According to DFT (r2SCAN), Co5Pd [C2/m, no. 12] has an energy above hull of 60 meV/atom, a cohesive energy of 4.57 eV/atom, a states at Fermi level of 0.78 per eV per atom, an unenhanced Sommerfeld coefficient of 11.04 mJ/(mol K²) and a density of 9.55 g/cm³.

According to DFT (r2SCAN), Sr3Lu4O9 [R3] has an isochoric heat capacity (50 K) of 75 J/(mol K), an isochoric heat capacity (100 K) of 174 J/(mol K), an isochoric heat capacity (200 K) of 286 J/(mol K), an isochoric heat capacity (298 K) of 336 J/(mol K), an isochoric heat capacity (600 K) of 381 J/(mol K) and an isochoric heat capacity (1000 K) of 392 J/(mol K).